First-principles data

Within r2SCAN+rVV10, a manganese-on-ruthenium substitution (site 2 of 2) in six-layer hexagonal BaRuO3 (sublattice concentration 1/6) (remark: doubtful: the run may have ended in a false, metastable or unconverged electronic or spin state) is found to have a spin polarisation near the Fermi level of -31.55 % and a net spin moment of the cell of 1.021 μB.

TiNbCo5Ni intermetallic (#25) was studied in DFT (r2SCAN) (remark: doubtful), where its spin polarisation near the Fermi level equals -88.84 % and its largest spin moment on one atom equals 1.365 μB.